Pb2VO4 in I4/mmm by MACE-MPA-0 (machine-learned potential) => volume of the unit cell 200.9 Å³, number of atoms in the cell 14, volume per atom 14.35 Å³
Mn2FeSSe2 in P3m1 by DFT-PBEsol => unit cell volume 94.32 Å³, number of atoms in the cell 6
Li8Ta8OS15 in P3m1 by DFT-r2SCAN => unit-cell volume (Z = 1) 491.8 Å³
HfMn4Zn in F-43m by DFT-PBEsol => cell volume (Z = 4) 301.0 Å³
hR24-tungsten triboride by DFT-PBEsol => volume of the conventional unit cell (hexagonal axes, 24 atoms) 217.7 Å³, volume per atom 9.070 Å³
Y6Ru4ZnCd in P4/mmm by DFT-PBEsol => unit cell volume 490.5 Å³, number of atoms in the cell 24
Hf3Ta2N4 in P63/mmc by DFT-r2SCAN => unit-cell volume (Z = 2) 219.6 Å³, volume per atom 12.20 Å³
SrIrSn in P-62m by DFT-r2SCAN => unit cell volume (Z = 3) 208.8 Å³
MoW3Se12 in R-3 by GAM => cell volume (hexagonal axes, 48 atoms) 1135 Å³
Pb2HfTiO6 in Pmm2 by SevenNet-0 (machine-learned potential) => unit cell volume (10 atoms) 139.7 Å³, volume per atom 13.97 Å³
HfRuN2 in P4/mmm by RPBE => volume of the unit cell (4 atoms) 44.67 Å³
LaHfRh2 in P4/mmm by vdW-DF-cx => cell volume V 77.65 Å³, number of formula units Z 1
MgYPt2 in Fm-3m by TM => unit cell volume (16 atoms) 294.5 Å³, volume per atom 18.41 Å³
In2Ga2STe2Se in Pm by HSE06+D3(BJ) => unit-cell volume 222.4 Å³, number of atoms in the cell 8
InGaAl8N10 in P4/m by DFT-HSE06 => unit cell volume (20 atoms) 176.0 Å³
MnCoNi2 in I4/mmm by DFT-r2SCAN => unit cell volume (8 atoms) 90.96 Å³
LaAu in Pnma by vdW-DF-cx => volume of the unit cell (Z = 4) 212.4 Å³
aluminum arsenate in Cmcm by DFT-r2SCAN => unit cell volume 251.0 Å³, number of atoms in the cell 24, volume per atom 10.46 Å³
Y3MgNi2 in P4/mmm by DFT-r2SCAN => volume of the unit cell (6 atoms) 132.8 Å³, volume per atom 22.14 Å³
In2YAlN4 in P1 by DFT-r2SCAN => volume of the unit cell (16 atoms) 235.3 Å³
LaAmCl4 in C2/c by r2SCAN+rVV10 => cell volume V 643.4 Å³, number of atoms in the cell 24
rubidium hexaiodotellurate in Fm-3m by DFT-PBE => unit cell volume (Z = 4) 1699 Å³
2H-silver aluminate by PBEsol+D3 => cell volume V 86.73 Å³, number of formula units Z 2
CrTa11N12 in P-62m by DFT-r2SCAN => conventional cell volume 269.5 Å³, number of atoms in the cell 24